formula	space group	system	functional	lowest optical phonon at the zone centre (negative if imaginary) [cm⁻¹]
C3TaW2Zr	R3m	-	PET-OMat-S (machine-learned potential)	52.35
GaHSiSr	P3m1	-1.2% equibiaxial strain in (10-10)	SOGGA	140.0
C4Ta2TiW	Cmmm	-	MACE-MPA-0 (machine-learned potential)	41.74
Hf10PbSi	C2/m	lattice parameters set to Ti10PbSi values	r2SCAN	36.18